Calculated properties

According to r2SCAN+U, FeNaGe2O6 pyroxene has a principal component of the electric field gradient at the sodium site of 1.13 ×10²¹ V/m², a Na quadrupolar asymmetry parameter ηQ of 0.75, a magnitude of e²qQ/h at the Na site of 2.84 MHz, a Na NQR frequency ν_NQR (highest line) of 1.55 MHz, a principal component of the electric field gradient at the iron site of -1.84 ×10²¹ V/m² and a Fe quadrupolar asymmetry parameter ηQ of 0.07.
According to DFT-r2SCAN, Co5ScP2 (space group Immm, no. 71) has a principal component of the electric field gradient at the scandium site of 1.95 ×10²¹ V/m², a Sc quadrupolar asymmetry parameter ηQ of 0.11, a magnitude of e²qQ/h at the Sc site of 10.4 MHz, a Sc NQR frequency ν_NQR (highest line) of 2.22 MHz, a principal component of the electric field gradient at the phosphorus site of 2.63 ×10²¹ V/m² and a P quadrupolar asymmetry parameter ηQ of 0.76.